Simulation summary

Crystal & Space group & Method & Result \\
\hline
RbZnBP2O8 & P-1 & DFT (r2SCAN) & avg. on-site spring constant k of Rb 26 N/m; avg. on-site spring constant k of Zn 199 N/m; avg. on-site spring constant k of B 492 N/m; avg. on-site spring constant k of P 1045 N/m; avg. on-site spring constant k of O 393 N/m \\
ScCoGe & Pnma & DFT (r2SCAN) & avg. on-site spring constant k of Sc 123 N/m; avg. on-site spring constant k of Co 140 N/m; avg. on-site spring constant k of Ge 176 N/m \\
SnAs2O4 & P21/c & DFT (r2SCAN) & avg. on-site spring constant k of Sn 137 N/m; avg. on-site spring constant k of As 385 N/m; avg. on-site spring constant k of O 208 N/m \\
NASICON-type TlTi2(PO4)3 & - & DFT (r2SCAN) & avg. on-site spring constant k of Tl 36 N/m; avg. on-site spring constant k of Ti 368 N/m; avg. on-site spring constant k of P 962 N/m; avg. on-site spring constant k of O 342 N/m \\
K2MgZr2Se6 & C2/m & r2SCAN+rVV10 & avg. on-site spring constant k of K 35 N/m; avg. on-site spring constant k of Mg 60 N/m; avg. on-site spring constant k of Zr 139 N/m; avg. on-site spring constant k of Se 101 N/m \\
CoRhAsO6 & P-31c & r2SCAN+U & avg. on-site spring constant k of Co 131 N/m; avg. on-site spring constant k of Rh 629 N/m; avg. on-site spring constant k of As 416 N/m; avg. on-site spring constant k of O 243 N/m \\
Y3MnAu5 & R-3 & DFT (r2SCAN) & avg. on-site spring constant k of Y 93 N/m; avg. on-site spring constant k of Mn 75 N/m; avg. on-site spring constant k of Au 73 N/m \\
RbPb2Br5 & I4/mcm & r2SCAN+rVV10 & avg. on-site spring constant k of Rb 24 N/m; avg. on-site spring constant k of Pb 53 N/m; avg. on-site spring constant k of Br 43 N/m \\
delafossite copper scandium oxide & R-3m & DFT (r2SCAN) & avg. on-site spring constant k of Cu 170 N/m; avg. on-site spring constant k of Sc 236 N/m; avg. on-site spring constant k of O 218 N/m \\
NaVSe2 & R-3m & DFT (r2SCAN) & avg. on-site spring constant k of Na 34 N/m; avg. on-site spring constant k of V 105 N/m; avg. on-site spring constant k of Se 100 N/m \\
Ag2Al2SeS3 & C2 & DFT (r2SCAN) & avg. on-site spring constant k of Ag 44 N/m; avg. on-site spring constant k of Al 194 N/m; avg. on-site spring constant k of Se 143 N/m; avg. on-site spring constant k of S 153 N/m \\
Ge2ON2 & Cmc21 & DFT (r2SCAN) & avg. on-site spring constant k of Ge 517 N/m; avg. on-site spring constant k of O 287 N/m; avg. on-site spring constant k of N 390 N/m \\
BaSbO2Cl & Cmcm & DFT (r2SCAN) & avg. on-site spring constant k of Ba 91 N/m; avg. on-site spring constant k of Sb 302 N/m; avg. on-site spring constant k of O 165 N/m; avg. on-site spring constant k of Cl 38 N/m \\
CsTl2CdCl5 & I4/mcm & r2SCAN+rVV10 & avg. on-site spring constant k of Cs 32 N/m; avg. on-site spring constant k of Tl 25 N/m; avg. on-site spring constant k of Cd 119 N/m; avg. on-site spring constant k of Cl 48 N/m \\
Fe2TiSi & Fm-3m & DFT (r2SCAN) & avg. on-site spring constant k of Fe 257 N/m; avg. on-site spring constant k of Ti 272 N/m; avg. on-site spring constant k of Si 203 N/m \\
ZnTe & F-43m & r2SCAN+rVV10 & avg. on-site spring constant k of Zn 88 N/m; avg. on-site spring constant k of Te 127 N/m \\
Bi2Te & P-3m1 & r2SCAN+rVV10 & avg. on-site spring constant k of Bi 78 N/m; avg. on-site spring constant k of Te 62 N/m \\
Ba2ZnAs2 & Ibam & r2SCAN+rVV10 & avg. on-site spring constant k of Ba 62 N/m; avg. on-site spring constant k of Zn 83 N/m; avg. on-site spring constant k of As 79 N/m \\
WO2 (tungsten dioxide) & P4_2/mnm & r2SCAN+U & avg. on-site spring constant k of W 453 N/m; avg. on-site spring constant k of O 222 N/m \\
K2Ge(IO3)6 & R-3 & DFT (r2SCAN) & avg. on-site spring constant k of K 35 N/m; avg. on-site spring constant k of Ge 377 N/m; avg. on-site spring constant k of I 572 N/m; avg. on-site spring constant k of O 217 N/m \\
BaBiO2I & Cmcm & DFT (r2SCAN) & avg. on-site spring constant k of Ba 93 N/m; avg. on-site spring constant k of Bi 230 N/m; avg. on-site spring constant k of O 132 N/m; avg. on-site spring constant k of I 34 N/m \\
Rb2SiAs2 & Ibam & r2SCAN+rVV10 & avg. on-site spring constant k of Rb 29 N/m; avg. on-site spring constant k of Si 195 N/m; avg. on-site spring constant k of As 119 N/m \\
ZnBe3Te4 & P-43m & DFT (r2SCAN) & avg. on-site spring constant k of Zn 106 N/m; avg. on-site spring constant k of Be 94 N/m; avg. on-site spring constant k of Te 137 N/m \\
Ba3AlS4Cl & Pnma & r2SCAN+rVV10 & avg. on-site spring constant k of Ba 68 N/m; avg. on-site spring constant k of Al 241 N/m; avg. on-site spring constant k of S 112 N/m; avg. on-site spring constant k of Cl 37 N/m \\